Calculated properties

Calculations on RhNb₂Ti₈ (#12) with DFT-r2SCAN yield an elastic modulus c46 of -2.4 GPa.